Calculated properties

[PBEsol] La2NiCuGe2 in No. 187: volume of the conventional unit cell = 125.8 Å³, number of atoms in the cell = 6
[SevenNet-0+D3(BJ) (machine-learned potential)] O3-NaRhO2 in No. 166: volume of the conventional unit cell (hexagonal axes) = 131.6 Å³, number of formula units Z = 3, volume per atom = 10.97 Å³
[r2SCAN] Ti2Co5Al3 in No. 166: volume of the conventional unit cell (hexagonal axes) = 363.6 Å³, number of atoms in the cell = 30
[r2SCAN] NaYCdF6 in Imm2: volume of the conventional unit cell (Z = 2) = 235.6 Å³
[MACE-MPA-0 (machine-learned potential)] Ca3NiO4 in No. 167: volume of the conventional unit cell (hexagonal axes) = 643.3 Å³, number of formula units Z = 6
[PET-OMat-S (machine-learned potential)] RhGe in No. 216: volume of the conventional unit cell = 167.7 Å³, number of formula units Z = 4, volume per atom = 20.96 Å³
[PBEsol] Bi2Te3 in P21/m: volume of the conventional unit cell (10 atoms) = 352.6 Å³
[LDA] Au3Mg in Pm-3m: volume of the conventional unit cell (Z = 1) = 66.53 Å³, volume per atom = 16.63 Å³
[r2SCAN+D3(BJ)] C2H4Sb4 in No. 14: volume of the conventional unit cell = 715.2 Å³, number of atoms in the cell = 40
[GFN1-xTB (tight binding)] CSi11 in No. 156: volume of the conventional unit cell = 241.6 Å³, number of atoms in the cell = 12
[HSE06] Ti3O5 in Cmcm: volume of the conventional unit cell (32 atoms) = 369.3 Å³
[optB88-vdW] BaCaPH in P63mc: volume of the conventional unit cell (8 atoms) = 215.1 Å³
[PBE] Rb3Lu2Br9 in No. 164: volume of the conventional unit cell = 522.5 Å³, number of formula units Z = 1
[PBEsol] In2PAs in Pmc21: volume of the conventional unit cell = 213.8 Å³, number of formula units Z = 2
[r2SCAN+rVV10] C18H2BrClF10 in P-1: volume of the conventional unit cell = 812.2 Å³, number of formula units Z = 2
[PBE] Ga4PAs2Sb in Cm: volume of the conventional unit cell = 391.4 Å³, number of formula units Z = 2
[r2SCAN] α-NbPd3: volume of the conventional unit cell = 122.4 Å³, number of atoms in the cell = 8, volume per atom = 15.30 Å³
[PBEsol] Ga4AlAsBi4 in Imm2: volume of the conventional unit cell = 596.4 Å³, number of formula units Z = 2, volume per atom = 29.82 Å³
[r2SCAN] TaNbP2 in No. 7: volume of the conventional unit cell = 126.8 Å³, number of formula units Z = 2
[r2SCAN] Ag4SnSb in No. 123: volume of the conventional unit cell (Z = 1) = 122.3 Å³
[PET-OMat-S (machine-learned potential)] Mn2CoZn in No. 99: volume of the conventional unit cell = 47.53 Å³, number of formula units Z = 1
[EAM (force field)] Co5PdPt2 in No. 160: volume of the conventional unit cell (hexagonal axes) = 306.9 Å³, number of atoms in the cell = 24
[PBEsol] YAlC in Cmcm: volume of the conventional unit cell = 191.5 Å³, number of formula units Z = 4, volume per atom = 15.96 Å³
[WC] IrAl2 in No. 225: volume of the conventional unit cell (Z = 4) = 201.0 Å³